First-principles data

K2 Li1 Lu1 P2 (space group Ibam) by r²SCANh -> net magnetic moment 0.00 μB per formula unit
Cr8 Ru1 (space group I4/mmm) by r²SCAN -> net magnetic moment 0.00 μB per formula unit
SrMnSiO5 (space group P-1) by r²SCAN -> net magnetic moment 0.00 μB per formula unit
Bi4 I2 Li1 Sr3 (space group I4/mmm) by rev-vdW-DF2 -> net magnetic moment 0.00 μB per formula unit
Cs2CdCoO4 (space group P21/m) by r²SCAN+U -> net magnetic moment 0.00 μB per formula unit
CaPdN (space group P42/mmc) by r²SCAN -> net magnetic moment 0.00 μB per formula unit
WMoCo2B2 (space group Pmn21) by r²SCAN -> net magnetic moment 0.00 μB per formula unit
Al6 Ba1 Pt1 (space group P4/mmm) by r²SCAN -> net magnetic moment 0.00 μB per formula unit
Al9 P1 (space group P4/m) by r²SCAN -> net magnetic moment 0.00 μB per formula unit
Ag11V12O36 (space group Cm) by r²SCAN -> net magnetic moment 0.99 μB per formula unit
Ag6 Fe2 Mn1 O6 (space group C2/c) by PBE+U -> net magnetic moment 0.00 μB per formula unit
L10 CoPd by r²SCAN -> net magnetic moment 2.4 μB per formula unit
BaSrO2 (space group R-3m) by r²SCAN0 -> net magnetic moment 0.00 μB per formula unit
MnAl2O5 (space group C2/c) by HSE (remark: the magnetic order is undecided) -> net magnetic moment 0.00 μB per formula unit
Hg5 Ir1 Y6 (space group Immm) by r²SCAN -> net magnetic moment 0.00 μB per formula unit
CuCrS₂ (copper chromium disulfide) (space group R3m) by HSEsol (remark: other calculations of this phase find no net moment) -> net magnetic moment 3.0 μB per formula unit
PbB₂O₄ (lead metaborate) (space group Pbcn) by r²SCAN -> net magnetic moment 0.00 μB per formula unit
Al2 Fe1 Mn1 Sn2 (space group P4̄m2) by GGA-PBEsol (remark: another spin order may be lower) -> net magnetic moment 2.30 μB per formula unit
C6 Ca1 Li1 Si1 Zn1 (space group P3̄m1) by r²SCAN -> net magnetic moment 0.00 μB per formula unit
Ga1 Ir1 Ru1 V1 (space group F4̄3m) by r²SCAN+rVV10 -> net magnetic moment 1.00 μB per formula unit
O4 Pb1 Ti1 (space group Cmmm) by r²SCAN+rVV10 -> net magnetic moment 0.00 μB per formula unit
PbBiSbTe4 (space group R-3m) by r²SCAN -> net magnetic moment 0.00 μB per formula unit
Au1 La1 Sb1 (space group P6₃/mmc) by r²SCAN -> net magnetic moment 0.00 μB per formula unit
Cu4SnS4 (space group Pnma) by r²SCAN -> net magnetic moment 0.00 μB per formula unit
Ge1 Hf2 Os3 (space group R3̄m) by r²SCAN -> net magnetic moment 0.00 μB per formula unit
C1 N1 O3 Ta1 (space group P2₁) by rev-vdW-DF2 -> net magnetic moment 0.00 μB per formula unit
SeBr₂ (selenium dibromide) (space group Pbcn) by r²SCAN+D4 -> net magnetic moment 0.00 μB per formula unit
Ag1 Ba1 Cd2 F8 (space group P1̄) by r²SCAN -> net magnetic moment 0.00 μB per formula unit
Rb4NaY2TaO8 (space group Cmce) by r²SCAN+rVV10 -> net magnetic moment 0.00 μB per formula unit
BaTe2O5 (space group P212121) by r²SCAN -> net magnetic moment 0.00 μB per formula unit
Al2 Ba1 Pd2 (space group I4/mmm) by r²SCAN -> net magnetic moment 0.00 μB per formula unit
RbFeF₄ (rubidium tetrafluoroferrate(III)) (space group P6̄2m) by r²SCAN+U -> net magnetic moment 0.00 μB per formula unit